First-principles data

tetragonal Sn2GeO4 in P42/mbc, tetragonal
functional: r²SCAN
conventional cell volume (Z = 4): 412.2 Å³
volume per atom: 14.72 Å³

orthorhombic titanium monoselenide (TiSe) in Pnma, orthorhombic
functional: r²SCAN
unit cell volume (8 atoms): 140.2 Å³
volume per atom: 17.52 Å³

2-manganese tetraphosphide
functional: HSE06
cell volume: 142.6 Å³
number of formula units Z: 2

tetragonal V4AgS8 in I-4m2, tetragonal
functional: r2SCAN+D3(BJ)
unit cell volume (Z = 2): 449.8 Å³

rhombohedral Mg5SeS4 in R3m, rhombohedral
functional: r²SCAN
volume of the unit cell (hexagonal axes): 546.9 Å³
number of formula units Z: 3

Mg4LaAg in P4/mmm
functional: SCAN
unit cell volume: 138.9 Å³
number of atoms in the cell: 6
volume per atom: 23.15 Å³

trigonal Hf2NbCN2 in P-3m1, trigonal
functional: SevenNet-0 (machine-learned potential)
unit-cell volume (Z = 1): 70.67 Å³

SrPdInGa3 in Cmcm
functional: r²SCAN
volume of the conventional unit cell: 502.3 Å³
number of atoms in the cell: 24
volume per atom: 20.93 Å³

orthorhombic ZrNi2Si2 in Fmmm, orthorhombic
functional: MACE-MPA-0 (machine-learned potential)
conventional cell volume: 275.0 Å³
number of atoms in the cell: 20
volume per atom: 13.75 Å³

cubic titanium disilicide (TiSi2) in Fm-3m, cubic
functional: PET-OMat-S (machine-learned potential)
unit cell volume: 209.3 Å³
number of atoms in the cell: 12

trigonal Sr3Ag2Zn2P4 in P-3m1, trigonal
functional: PBEsol
conventional cell volume: 237.0 Å³
number of atoms in the cell: 11

rhombohedral AlBP2 in R3m, rhombohedral
functional: WC
unit cell volume (hexagonal axes): 190.4 Å³
number of formula units Z: 3

trigonal PdPt2 in P-3m1, trigonal
functional: PBE
unit-cell volume: 46.47 Å³
number of formula units Z: 1
volume per atom: 15.49 Å³

trigonal Cu2TiF6 in P-31m, trigonal
functional: MS2
volume of the unit cell: 105.7 Å³
number of atoms in the cell: 9
volume per atom: 11.74 Å³

tetragonal TaMoCo4Al2 in P4/mmm, tetragonal
functional: OFR2
unit cell volume: 100.6 Å³
number of formula units Z: 1

orthorhombic PdNi2P in Cmcm, orthorhombic
functional: r2SCAN+rVV10
unit cell volume (Z = 4): 187.3 Å³

Fr2NaLuCl6 in Fm-3m
functional: r2SCAN+rVV10
cell volume: 1197 Å³
number of atoms in the cell: 40
volume per atom: 29.93 Å³

Zn15GeTe16 in I-43m
functional: r2SCAN+rVV10
cell volume (Z = 2): 1833 Å³

rhombohedral Lu2PbBr2 in R-3m, rhombohedral
functional: r2SCAN+rVV10
volume of the conventional unit cell (hexagonal axes): 446.0 Å³
number of atoms in the cell: 15

monoclinic Ni5CoCu4Bi2 in Cm, monoclinic
functional: PBEsol
unit cell volume (Z = 2): 314.5 Å³

Hg2Zn3S2Te3 in Imm2
functional: HSE12+SOC
cell volume: 544.5 Å³
number of formula units Z: 2

Sr3Ag2PdZn3Ga3 in Cm
functional: vdW-DF2
unit-cell volume: 626.7 Å³
number of atoms in the cell: 24

trigonal TiTeSe in P3m1, trigonal
functional: r2SCAN+D4
unit cell volume: 75.36 Å³
number of formula units Z: 1
volume per atom: 25.12 Å³

monoclinic InGaP2 in Cm, monoclinic
functional: PET-MAD-S 1.6 (machine-learned potential)
unit cell volume (24 atoms): 547.8 Å³
volume per atom: 22.83 Å³